Within r²SCAN, CaFe₂Ti₂P₆O₂₄ (space group R3) is found to have a unit cell volume (hexagonal axes) of 1297 Å³ and a number of atoms in the cell of 105.
Within PET-MAD-S 1.6 (machine-learned potential), In₄GaAs₂Sb₃ (space group Cm) is found to have a volume of the unit cell of 621.6 Å³ and a number of atoms in the cell of 20.